With r²SCAN, we obtain for ScCrN₂ (space group R3̄m) (at T = 600 K) a cubic anharmonic force as a percentage of the harmonic force at classical thermal displacements of 15, a % of heat-carrying phonon scattering from 4ph processes of 8 and a coherences' conductivity κ_C as a percentage of total lattice thermal conductivity of 1.
Calculations on Ra₂PaF₁₁ (space group Ibam) with r²SCAN yield an electron occupation of the 6d subshell per protactinium atom of 1.3, an occupied Pa 6d band centre relative to the VBM of -2.43 eV, an electron occupation of the 5f subshell per protactinium atom of 1.3, an occupied Pa 5f band centre relative to the VBM of -1.51 eV, an electron occupation of the 2p subshell per fluorine atom of 5.5 and an occupied F 2p band centre relative to the VBM of -1.38 eV.
With r²SCAN, we obtain for the (100) surface of Ti2Ta2C3 (space group C2/m) (ending in half a plane of C over Ta) a mean of the two principal surface stresses (tension positive) of 1.8 N/m.
With HSE06+BSE, we obtain for SrZrO₃ (space group C2/m) an exciton binding energy (lowest direct state) of 0.675 eV and an index of refraction at 589 nm (excitons included) of 2.011.
With r2SCAN+rVV10, we obtain for Rb3Ce2YSe6 (space group C2/m) a ΔE_hull of 3 meV per atom, a cohesive energy (E_coh) of 4.67 eV/atom and a ρ of 4.75 g/cm³.
With r2SCAN+rVV10, we obtain for AgAlSiSe4 (space group I-4) an electric field gradient V_zz at Si of 0.77 ×10²¹ V/m², a η of the EFG at Si of 0.00, an electric field gradient V_zz at Se of 23.4 ×10²¹ V/m² and a η of the EFG at Se of 0.77.
With r2SCAN+rVV10, we obtain for the copper monotelluride (001)/calcium fluoride (111) interface a shortest distance across the interface of 3.38 angstrom and an interface dipole Δ of -0.21 eV.
Calculations on Mg₂TaWO₆ (space group R3) with r2SCAN+U yield a modulus of the W atomic spin moment with SO coupling of 1.45 μB.
With r2SCAN+rVV10, we obtain for Sc₂V₃Sb₄ (space group Cm) a maximum atomic magnetic moment μ_max of 2.16 μB, a magnetization of 0.01 T and a magnitude of the spin polarization at the Fermi level of 5 %.
Calculations on the (1 1 0) facet of TaCu₂Al (space group P4/mmm) (10.1 Å thick film) with r2SCAN+SOC yield a surface energy γ of 1.99 J m⁻².
Calculations on (Bi₂O₃)₀.₂₇₄(PbO)₀.₄₇₁(BaO)₀.₂₅₅ glass with r2SCAN+rVV10 (remark: a learned potential made the glass) yield a harmonic vibrational heat capacity per unit mass at 500 K of 0.245 J/(g K) and a harmonic vibrational heat capacity per unit mass at 600 K of 0.249 J/(g K).
With HSE, we obtain for Bi_Ge in O₆₆.₆₇Ge₃₃.₃₃ glass (mean across sites) (remark: this method missed its lab check; a learned potential made the glass; only 2 of 6 sites gave a value) a vertical defect level above E_v, charge state -2 to -1 of 3.45 eV and a vertical transition level (-2 → -1), depth below the conduction band minimum of 1.78 eV.
With r2SCAN+U, we obtain for Fe₄Ti₂O₉ (space group P1̄) an elastic tensor component C24 of -2.7 GPa, an elastic tensor component C25 of 0.4 GPa, an elastic tensor component C26 of 10.9 GPa, an elastic tensor component C34 of -23.9 GPa, an elastic tensor component C35 of 2.9 GPa and an elastic tensor component C36 of -3.7 GPa.
With r2SCAN+rVV10, we obtain for the (112̄0) facet of Fe₅Ge (space group P3̄m1) a surface energy γ of 2.34 J m⁻².
With r²SCAN, we obtain for LaPdAuSn (space group P-6m2) a mean imaginary part of the interband dielectric function from 800 to 2500 nm of 33.
With HSE06 with spin–orbit coupling, we obtain for p-type transport in SrCuInS₃ (space group P2₁/m) a maximum S²σ/τ at 300 K of 14 ×10¹⁰ W/(m K² s), a maximum S²σ/τ at 600 K of 19 ×10¹⁰ W/(m K² s) and a maximum S²σ/τ at 900 K of 22 ×10¹⁰ W/(m K² s).